Computed values

compound & space group & method & result & measured \\
\hline
Cl6 Cs1 Cu1 Rh1 & #5 & r²SCAN+rVV10 shifted to the HSE06 gap & principal index of refraction at λ = 589 nm with vibration direction 16° from c 1.85; refractive index for 589 nm light polarised at an angle of 18° to the a-axis 2.01; refractive index at 589 nm for light polarized along b 2.02 & - \\
Ca1 F6 Hg1 Tl2 & #2 & r²SCAN shifted to the HSE06 gap & refractive index for 589 nm light polarised at an angle of 25° to the a-axis 1.79; refractive index at 589 nm for light polarized at 38° to b 1.80; principal index of refraction at λ = 589 nm with vibration direction 39° from c 1.81 & - \\
F6 Ir1 Tl1 & #148 & r²SCAN shifted to the HSE06 gap & ordinary-ray index of refraction at a wavelength of 589 nm 1.32; real part of the refractive index for E ∥ c at 589 nm 1.30 & - \\
C₂₂H₁₂S & #4 & r²SCAN+rVV10 shifted to the HSE06 gap & refractive index at 589 nm for light polarized along b 1.86; refractive index for 589 nm light polarised at an angle of 28° to the a-axis 2.37; principal index of refraction at λ = 589 nm with vibration direction 29° from c 3.35 & - \\
C₁₂H₁₄Cl₄N₄O₂Pt & #2 & r²SCAN shifted to the HSE06 gap + spin-orbit coupling & refractive index at 589 nm for light polarized at 28° to b 1.77; refractive index for 589 nm light polarised at an angle of 28° to the a-axis 2.00; principal index of refraction at λ = 589 nm with vibration direction 9° from c 2.15 & - \\
C₁₃H₁₁BrN₂O & #2 & r²SCAN+rVV10 shifted to the HSE06 gap & refractive index for 589 nm light polarised at an angle of 28° to the a-axis 1.70; refractive index at 589 nm for light polarized at 26° to b 1.89; principal index of refraction at λ = 589 nm with vibration direction 26° from c 2.13 & - \\
Cd1 Cl5 In1 Mn1 & #15 & r²SCAN+U+rVV10 shifted to the HSE06 gap & principal index of refraction at λ = 589 nm with vibration direction 31° from c 1.92; refractive index for 589 nm light polarised at an angle of 52° to the a-axis 1.94; refractive index at 589 nm for light polarized along b 1.95 & - \\
Mg2 O3 Sr1 & #71 & r²SCAN shifted to the HSE06 gap & RI at 589 nm (along a) 1.81; refractive index at 589 nm for light polarized along b 1.76; real part of the refractive index for E ∥ c at 589 nm 1.80 & - \\
Na3O(OH) & Ima2 & r²SCAN shifted to the HSE06 gap & RI at 589 nm (along a) 1.62; refractive index at 589 nm for light polarized along b 1.66; real part of the refractive index for E ∥ c at 589 nm 1.66 & - \\
S3 Sn2 Sr1 & #14 & r²SCAN+rVV10 shifted to the HSE06 gap & refractive index for 589 nm light polarised at an angle of 26° to the a-axis 3.70; principal index of refraction at λ = 589 nm with vibration direction 20° from c 3.96; refractive index at 589 nm for light polarized along b 4.13 & - \\
MgAl2O4 & Cmcm & r²SCAN shifted to the HSE06 gap & RI at 589 nm (along a) 1.74; refractive index at 589 nm for light polarized along b 1.73; real part of the refractive index for E ∥ c at 589 nm 1.72 & MgAl2O4 (Fd-3m): refractive index 1.72 (mean index) \\
Cl3 I3 K1 Nb1 & #160 & r²SCAN+rVV10 shifted to the HSE06 gap & ordinary-ray index of refraction at a wavelength of 589 nm 1.53; real part of the refractive index for E ∥ c at 589 nm 2.79 & - \\